Calculated properties

Q: What does r²SCAN give for monoclinic barium yttrium tantalate (space group C2/m, No. 12)?
A: The volume of the conventional unit cell (Z = 2) is 301.8 Å³.

Task: estimate the r²SCAN result for Ni30OsSi9 (space group C2/m).
Answer: volume of the conventional unit cell 844.8 Å³ and number of atoms in the cell 80